ZrSiO4 (I41/amd), temperature: 300, grain: 20 | PBEsol | lattice thermal conductivity along the most conductive direction at 300 K from the Boltzmann transport equation with PBEsol 23.17 W m⁻¹ K⁻¹ | average lattice thermal conductivity of the isotopically pure crystal at 300 K (BTE, PBEsol) 20.91 W m⁻¹ K⁻¹ | τ$_{4ph}$⁻¹/τ$_{tot}$⁻¹ of heat-carrying modes (300 K, BTE, PBEsol) 4.0 % | PBEsol BTE phonon MFP at 50% thermal conductivity accumulation at 300 K 51.5 nm | κ$_L$ along a at 300 K (PBEsol, phonon BTE) 19.23 W m⁻¹ K⁻¹ | κ$_L$ along b at 300 K (BTE, PBEsol) 19.23 W m⁻¹ K⁻¹; vs experiment: thermal conductivity = 0.0401 W/(cm K), or 4.01 W/(m K) (zircon, single crystal, in the basal plane, 318.7 K, natural crystal with some impurity)